{"formula": "orthorhombic gadolinium gallium oxide (Gd3GaO6)", "sg": "Cmc21", "case": "transition: Néel", "xc": "r2SCAN linear response", "Curie-Weiss temperature by linear response [K]": -17}